First-principles data

compound & symmetry & functional & result \\
\hline
Ag₅LaTe₄ & Immm & r2SCAN+rVV10 & electron mass (along a) 0.036 m_e; electron mass (along b) 0.063 m_e; electron mass (along c) 0.12 m_e \\
MnNdRbTe₃ & Cmcm & r2SCAN+rVV10 & electron mass (along a) 1.1 m_e; electron mass (along c) 1.5 m_e; electron mass (along b) 5.5 m_e \\